Calculated properties

We ran DFT (PBEsol) on Co3NiSi8 (Cmmm) and found that its unit cell volume is 301.5 Å³, its number of atoms in the cell is 24 and its volume per atom is 12.56 Å³.
When ZnSnSb2 (I-42d) is calculated with DFT-LDA, the unit cell volume (Z = 4) is 485.3 Å³.
We ran r2SCAN meta-GGA on tetragonal lithium zinc thiophosphate (#82) and found that its unit cell volume (14 atoms) is 298.8 Å³.
We ran r2SCAN+U on tetragonal CuFe₂O₂F₄ (#136) and found that its unit cell volume (Z = 2) is 196.9 Å³.
When orthorhombic PbSnBr₄ (#31) is calculated with optB86b-vdW, the unit cell volume (Z = 2) is 362.2 Å³.
When orthorhombic MnTeBr (#59) is calculated with r2SCAN+rVV10, the unit cell volume (Z = 2) is 160.4 Å³.
When rhombohedral zinc germanium nitride (#166) is calculated with DFT (PBE), the unit cell volume (hexagonal axes, Z = 3) is 118.4 Å³ and the volume per atom is 9.865 Å³.
We ran r2SCAN meta-GGA on cubic Pb₃Cd₂O₈ (#212) and found that its unit cell volume is 810.7 Å³, its number of atoms in the cell is 52 and its volume per atom is 15.59 Å³.
We ran r2SCANh on cubic HgAl₂Se₄ (#227) and found that its unit cell volume (56 atoms) is 1281 Å³.
We ran r2SCAN+rVV10 on Y2CuScTe5 (Cmc21) and found that its unit cell volume (Z = 4) is 970.2 Å³ and its volume per atom is 26.95 Å³.
When tetragonal Sc₅Pt₄Ga (#123) is calculated with r2SCAN meta-GGA, the unit cell volume is 179.5 Å³ and the number of atoms in the cell is 10.
We ran HSE06 hybrid DFT on rhombohedral In₁₂AlP₁₃ (#146) and found that its unit cell volume (hexagonal axes) is 1966 Å³, its number of formula units Z is 3 and its volume per atom is 25.21 Å³.
We ran r2SCAN meta-GGA on trigonal Sr₇Al₁₃ (#164) and found that its unit cell volume is 494.0 Å³ and its number of formula units Z is 1.
We ran r2SCAN meta-GGA on tetragonal Li₆ZnO₄ (#137) and found that its unit cell volume is 194.5 Å³ and its number of atoms in the cell is 22.
When pyrite-type SnN₂ is calculated with PET-OMAD-S (machine-learned potential), the unit cell volume is 131.1 Å³ and the number of formula units Z is 4.
When stannite copper iron tin sulfide is calculated with DFT-LDA (remark: not the ground state), the unit cell volume is 299.0 Å³, the number of formula units Z is 2 and the volume per atom is 18.69 Å³.
We ran r2SCAN meta-GGA on Ca4TaNbAs6 (C2) and found that its unit cell volume is 675.5 Å³ and its number of formula units Z is 2.
We ran r2SCAN meta-GGA on Ta4SiP (P4/mcc) and found that its unit cell volume (Z = 2) is 188.5 Å³.
When orthorhombic LiSc₂In (#63) is calculated with r2SCAN meta-GGA, the unit cell volume is 345.2 Å³ and the number of atoms in the cell is 16.
We ran PET-OMat-S (machine-learned potential) on tetragonal Li₂Zn₂AsP (#115) and found that its unit cell volume (6 atoms) is 100.9 Å³ and its volume per atom is 16.81 Å³.
We ran vdW-DF-cx on WRuIr2 (P4/mmm) and found that its unit cell volume (4 atoms) is 57.17 Å³.
We ran r2SCAN+U on cubic CeCu₃Os₄O₁₂ (#204) and found that its unit cell volume is 428.4 Å³ and its number of formula units Z is 2.
We ran r2SCAN meta-GGA on orthorhombic TaSbO₅ (#63) and found that its unit cell volume is 509.9 Å³ and its number of formula units Z is 4.
We ran HISS on monoclinic Ag₂Au₆GaSb (#5) and found that its unit cell volume (20 atoms) is 362.1 Å³.